At the r²SCAN level, Ag2Al4Ti (No. 166) shows an electronic density of states near the Fermi level (within about 0.2 eV) of 0.358 states/eV per atom. At the HSE06 level, AlFeNiTi (No. 216) (remark: doubtful) shows an electronic density of states near the Fermi level (within about 0.2 eV) of 0.205 states/eV per atom, a spin polarization near EF of 94.13 % and a maximum spin magnetic moment on a single atom of 1.627 Bohr magnetons. At the mBEEF level, RuO2 (P42/mnm) shows an electronic density of states near the Fermi level (within about 0.2 eV) of 0.483 states/eV per atom. According to PBEsol, AsBInN (No. 160) has an electronic density of states near the Fermi level (within about 0.2 eV) of 0.043 states/eV per atom, a modulus of rigidity (Hill average) of 66.04 GPa, an aggregate Young's modulus Y (VRH) of 167.6 GPa, an elastic constant C11 of 225.6 GPa, an elastic constant C12 of 65.94 GPa and an elastic constant C13 of 54.24 GPa.